Ca3VN3 (Cmcm, No. 63), mobile holes (h⁺) by HSE06 + SOC => Seebeck coefficient S at T = 300 K and doping concentration 1e+18 cm⁻³ 749 μV/K, Seebeck coefficient S at T = 300 K and doping concentration 1e+19 cm⁻³ 551 μV/K, Seebeck coefficient S at T = 300 K and doping concentration 1e+20 cm⁻³ 351 μV/K, Seebeck coefficient S at T = 300 K and doping concentration 1e+21 cm⁻³ 144 μV/K
GaAl2VO6 (R3) by r2SCAN+U and HSE06 => maximum longitudinal piezoelectric stress coefficient 1.11 C m⁻², longitudinal d_max 4.3 pC/N, maximum shear piezoelectric coefficient d 8.1 pC/N, hydrostatic d coefficient magnitude 2.3 pC/N, maximum longitudinal piezoelectric voltage coefficient g_33* 34.9 mV m/N, maximum piezoelectric coupling k² for the thickness mode 2.6 %
Ti2Ru3As2 (R3m), Te on As's site, site 3a at 0 0 0.74 by r2SCAN with HSE06 band edges (remark: further charges may be stable) => (0/+1) level relative to the valence band maximum 0.89 eV, (0/+1) level's depth below the conduction band minimum 0.00 eV
Ni13Zn3 (Amm2) by r²SCAN => ⟨q_Bader⟩(Ni) -0.07 e, ⟨q_Bader⟩(Zn) 0.28 e
Mn2Pt5Cu (I4/mmm, No. 139) by r²SCAN => ⟨q_Bader⟩(Mn) 1.08 e, ⟨q_Bader⟩(Pt) -0.49 e, ⟨q_Bader⟩(Cu) 0.28 e
Co3Pt (I4/mmm, No. 139) by r²SCAN => reflectance trough wavelength 500 nm, minimum reflectance of the dip 58 %
Pb2Sn2HgTe5 (Cm, No. 8) by PBEsol => lowest Γ-point phonon frequency excluding acoustic modes (imaginary reported as negative) 16.25 cm⁻¹
Ti3Pt2In3 (P-62m, No. 189) by r²SCAN => number of electrons in occupied 3d states per Ti atom 2.9, E_F-referenced center of mass of the occupied Ti 3d partial DOS -2.07 eV, number of electrons in occupied 5d states per Pt atom 8.9, E_F-referenced center of mass of the occupied Pt 5d partial DOS -4.17 eV, number of electrons in occupied 5s states per In atom 1.1, E_F-referenced center of mass of the occupied In 5s partial DOS -6.27 eV
Pb2Ti4O9F2 (C2/m, No. 12), at 300 kelvin by r²SCAN => median phonon mean free path for heat conduction 1.4 nm, thermal-conductivity-weighted median phonon group velocity 2.1 km s⁻¹, median heat-carrier lifetime 0.70 ps
SrSnB12 (Fm-3m) by r2SCAN + SOC => spin splitting of the valence band 0.00 meV, valence-band spin-splitting constant 0.00 eV Å, energy separation of the spin-split conduction bands 0.00 meV, SOC-induced spin-splitting parameter α (conduction band) 0.00 eV Å
vertical MoSeS/HfS2 heterostructure of monolayers by r2SCAN+rVV10 with HSE06 band edges => conduction band lineup (MoSeS measured from HfS2) 0.505 eV
HfMo2PtS8 (C2/m) by SevenNet-0 (machine-learned potential) => lowest Γ-point phonon frequency excluding acoustic modes (imaginary reported as negative) -97.24 cm⁻¹
Cs4Ce3PuSe8 (R-3m) by HSE06 => computed bandgap energy 2.40 eV
perovskite CaNbO3(100) surface by r²SCAN => work function φ 2.91 eV
Cs3P6N11 (P4132, No. 213) by r²SCAN => energy above the hull (EAH) 0.0 meV per atom, atomization energy per atom 4.52 eV/atom, crystal density 4.02 g/cm^3
Lu2Te3 (Fddd, No. 70) by r²SCAN => average volume per atom 33.3 Å³/atom